When SnSi3C2Ge2 (P3m1) is calculated with r²SCAN, the cell volume V is 136.0 Å³ and the number of formula units Z is 1. We ran PET-OMAD-S (machine-learned potential) on Pb3Si (P-4m2) and found that its cell volume V (Z = 1) is 141.2 Å³. When Ca4AgIn12 (Im-3m) is calculated with r²SCAN, the cell volume V (34 atoms) is 875.2 Å³ and the volume per atom is 25.74 Å³. When CsPO2H2 (Pnma) is calculated with r²SCAN, the cell volume V is 443.2 Å³, the number of atoms in the cell is 24 and the volume per atom is 18.47 Å³. We ran r²SCAN on Pd7BiP2 (I4/mmm) and found that its cell volume V is 322.0 Å³ and its number of atoms in the cell is 20. When tetragonal BiOI (P4/nmm) is calculated with r2SCAN+rVV10, the cell volume V (Z = 2) is 147.2 Å³ and the volume per atom is 24.53 Å³. We ran optB88-vdW on β-AgI (P63mc) and found that its cell volume V is 145.8 Å³ and its number of formula units Z is 2. When Nb3Se (Pm-3n) is calculated with PET-OMAD-S (machine-learned potential), the cell volume V is 133.0 Å³ and the number of formula units Z is 2. We ran r²SCAN on cubic VC and found that its cell volume V is 71.61 Å³, its number of atoms in the cell is 8 and its volume per atom is 8.951 Å³. When NaVF3 (Imma) is calculated with r²SCAN, the cell volume V (20 atoms) is 253.3 Å³. We ran r²SCAN on BaAg2Ga3 (P6/mmm) and found that its cell volume V is 128.7 Å³ and its number of formula units Z is 1. When Ti6Mn3TlIn2 (Cmmm) is calculated with BEEF-vdW, the cell volume V (24 atoms) is 396.5 Å³ and the volume per atom is 16.52 Å³. We ran PBE on HfTi2NiSi4 (Pm) and found that its cell volume V is 118.6 Å³ and its number of formula units Z is 1. When Hf3Pb (P63/mmc) is calculated with PBEsol, the cell volume V is 171.7 Å³ and the number of formula units Z is 2. When Ba3BiO (Pm-3m) is calculated with WC, the cell volume V (5 atoms) is 155.9 Å³. When RuRh2Ga3 (P4/mmm) is calculated with LDA, the cell volume V (Z = 1) is 78.74 Å³ and the volume per atom is 13.12 Å³. When La2MgZn3Ga4 (P-4m2) is calculated with r²SCAN, the cell volume V is 202.7 Å³ and the number of atoms in the cell is 10. When Hg2SnGeP4 (I-4) is calculated with AM05, the cell volume V is 380.1 Å³, the number of formula units Z is 2 and the volume per atom is 23.76 Å³. When Ba10As5ClBr4 (R-3m) is calculated with PET-OMat-S (machine-learned potential), the cell volume V (hexagonal axes) is 2371 Å³ and the number of formula units Z is 3. We ran r²SCAN on RaPa2O6 (P4/mmm) and found that its cell volume V (Z = 1) is 166.2 Å³. We ran r²SCAN on Ga2PN (Pmc21) and found that its cell volume V is 123.1 Å³, its number of atoms in the cell is 8 and its volume per atom is 15.39 Å³. When MgGaScO4 (Imma) is calculated with MACE-MPA-0+D3(BJ) (machine-learned potential), the cell volume V is 316.3 Å³ and the number of atoms in the cell is 28. We ran HISS on Gd2MnCo2 (Immm) (remark: not the ground state; doubtful: it relaxed to a cell whose proportions differ from the given one's by over 8%) and found that its cell volume V (Z = 2) is 227.0 Å³ and its volume per atom is 22.70 Å³. When TiSn3S5Se3 (P3m1) is calculated with optPBE-vdW, the cell volume V (Z = 1) is 295.6 Å³ and the volume per atom is 24.63 Å³. We ran r²SCAN on TiVO4 (C2/m) and found that its cell volume V (Z = 4) is 280.1 Å³. When Mg2NiIrO6 (R3) is calculated with r²SCAN, the cell volume V (hexagonal axes) is 303.0 Å³ and the number of atoms in the cell is 30. When In4GaBi5 (R3m) is calculated with PBE, the cell volume V (hexagonal axes) is 1167 Å³ and the number of formula units Z is 3. When CaZr(BO3)2 (R-3) is calculated with PBE0, the cell volume V (hexagonal axes) is 341.1 Å³, the number of formula units Z is 3 and the volume per atom is 11.37 Å³. We ran r2SCAN+rVV10 on TlInSnBr4 (Cmcm) and found that its cell volume V is 1056 Å³ and its number of atoms in the cell is 28. When CsSrF3 (Pm-3m) is calculated with MACE-MPA-0 (machine-learned potential), the cell volume V (Z = 1) is 113.1 Å³ and the volume per atom is 22.62 Å³. We ran r2SCAN+D3(BJ)-ATM on Ca4N2ClI (R-3m) and found that its cell volume V (hexagonal axes, 24 atoms) is 492.6 Å³. We ran SCAN on YScZn2 (Fm-3m) and found that its cell volume V is 325.8 Å³ and its number of formula units Z is 4.